Ge2IrNd (space group Immm, no. 71) by r²SCAN -> unit cell volume (32 atoms) 634.9 Å³
ZrNbN2 (space group P-6m2) by PBEsol -> cell volume 44.64 Å³, number of formula units Z 1, volume per atom 11.16 Å³
Na2ZnGeSe4 (space group I-4) by r²SCAN -> conventional cell volume 421.6 Å³, number of formula units Z 2
C6N14Si6W3 (space group P-62m, no. 189) by r2SCAN+rVV10 -> unit cell volume 285.1 Å³, number of atoms in the cell 29
zinc-blende InAs (space group F-43m) by rev-vdW-DF2 -> unit cell volume (Z = 4) 231.9 Å³
ScCuTe2 (space group P-421m) by r²SCAN -> cell volume V 201.4 Å³, number of atoms in the cell 8
O7SbSc3 (space group R-3c, no. 167) by r²SCAN -> cell volume (hexagonal axes) 805.9 Å³, number of atoms in the cell 66, volume per atom 12.21 Å³
VNbO4 (space group Cmmm) by PBEsol -> volume of the conventional unit cell (12 atoms) 129.2 Å³
AsSeTi (space group Immm, no. 71) by r2SCAN+rVV10 -> conventional cell volume (12 atoms) 214.1 Å³, volume per atom 17.84 Å³
CsO4I (space group I41/amd) by MACE-MPA-0 (machine-learned potential) -> unit cell volume (Z = 4) 604.5 Å³
AsCaZn (space group C2/m, no. 12) by PBEsol -> cell volume V 264.5 Å³, number of atoms in the cell 12
S2Se3 (space group Cc, no. 9) by r2SCAN+rVV10 -> unit cell volume 649.4 Å³, number of formula units Z 4
CdSiPAs (space group Cc) by PET-OMat-S (machine-learned potential) -> unit cell volume (Z = 4) 370.6 Å³
AlMoNb3W (space group Cm, no. 8) by HSE12s -> cell volume 200.8 Å³, number of atoms in the cell 12
Au8Br7Cs8CuI16 (space group P1, no. 1) by r2SCAN+rVV10 -> unit cell volume (Z = 1) 1530 Å³
CuMoRuW (space group Pmm2, no. 25) by r²SCAN -> unit cell volume 56.90 Å³, number of formula units Z 1, volume per atom 14.22 Å³
HgS2Zn (space group R3m, no. 160) by HSE06 -> conventional cell volume (hexagonal axes) 274.1 Å³, number of atoms in the cell 12
BaNaO6WY (space group F-43m, no. 216) by HSE06 -> unit cell volume 568.5 Å³, number of formula units Z 4
BaIPZr (space group R3m, no. 160) by PBEsol -> volume of the unit cell (hexagonal axes, 12 atoms) 335.0 Å³
AuCuS (space group Cmcm, no. 63) by HSE06 -> cell volume 231.1 Å³, number of formula units Z 4
AlCuHgMgTe4 (space group I-4, no. 82) by r²SCAN -> unit cell volume 492.6 Å³, number of atoms in the cell 16
N2RbTa (space group Pna21, no. 33) by r²SCAN -> volume of the conventional unit cell 316.8 Å³, number of formula units Z 4, volume per atom 19.80 Å³
YPtAl (space group P-62m) by WC -> cell volume V (9 atoms) 173.9 Å³, volume per atom 19.33 Å³
Sn2GeSi (space group Pmm2) by PBEsol -> volume of the conventional unit cell 110.3 Å³, number of atoms in the cell 4
AlCo3Zr2 (space group R-3m, no. 166) by r²SCAN -> conventional cell volume (hexagonal axes) 255.0 Å³, number of formula units Z 3
BiScTe3 (space group R3m, no. 160) by r2SCAN+rVV10 -> unit cell volume (hexagonal axes) 486.0 Å³, number of formula units Z 3, volume per atom 32.40 Å³
LiBiCl4 (space group C2/m) by PBE+D4 -> unit-cell volume (Z = 2) 308.6 Å³
Al2As2K2O7 (space group P-3m1, no. 164) by r²SCAN -> unit cell volume (Z = 1) 208.8 Å³
LiN3 (space group C2/m, no. 12) by vdW-DF-cx -> unit cell volume (Z = 2) 85.59 Å³, volume per atom 10.70 Å³
BClHfN2 (space group I-4m2, no. 119) by PET-MAD-S 1.6 (machine-learned potential) -> unit-cell volume (10 atoms) 135.6 Å³
LiN3Ti2 (space group Cmcm, no. 63) by PET-OMAD-S (machine-learned potential) -> conventional cell volume (24 atoms) 263.0 Å³
AgLuTe2 (space group R-3m, no. 166) by r²SCAN -> cell volume V (hexagonal axes, 12 atoms) 341.0 Å³